Calculated properties

antiperovskite AlCe3N (space group #221) | DFT-r2SCAN (remark: the magnetic order is undecided) | largest atomic magnetic moment: 0.77 μB | saturation magnetisation μ_0M_s: 0.26 T | abs(P(EF)): 58 % | energy change from FM to the most stable non-FM ordering: 0.0 meV per magnetic atom